Crystal	Symmetry	Functional	Modulus of elasticity in shear [GPa]	Young's modulus [GPa]	Lateral contraction ratio ν	Crystallographic density Dx [g cm⁻³]	Modulus of hydrostatic compression [GPa]	Universal elastic anisotropy index
Zn3CrN4	Pmn21	r²SCAN	68.8	182	0.32	5.60	169	0.14
La4PtPS2	P2/m	r²SCAN+rVV10	31.3	83.0	0.32	6.62	78.6	0.34